Computed values

At the r2SCAN+U level, SrV3O7 in Pnma (at 300 K) shows a cubic forces at classical thermal displacements percent of harmonic of 16, a four phonon percent of heat carrying phonons scattering of 10 and a tunnelling percent of conductivity of 13.

According to DFT (r2SCAN), antifluorite dimagnesium carbide (T = 300 K) has a cubic forces at classical thermal displacements percent of harmonic of 15, a four phonon percent of heat carrying phonons scattering of 9 and a tunnelling percent of conductivity of 3.

According to r2SCAN+U, CoSc2IrO8 in Cmmm (at 600 K) has a cubic forces at classical thermal displacements percent of harmonic of 21, a four phonon percent of heat carrying phonons scattering of 12 and a tunnelling percent of conductivity of 12.

According to r2SCAN+rVV10, ZnSnSbAs in I2$_{1}$2$_{1}$2$_{1}$ (T = 600 K) has a cubic forces at classical thermal displacements percent of harmonic of 26, a four phonon percent of heat carrying phonons scattering of 22 and a tunnelling percent of conductivity of 3.

According to DFT (r2SCAN), K$_{2}$ScSi$_{4}$O$_{10}$F in I4/m (T = 300 K) has a cubic forces at classical thermal displacements percent of harmonic of 14.

At the r2SCAN+rVV10 level, Ca3As2P in P-62m (at 300 K) shows a cubic forces at classical thermal displacements percent of harmonic of 20, a four phonon percent of heat carrying phonons scattering of 5 and a tunnelling percent of conductivity of 4.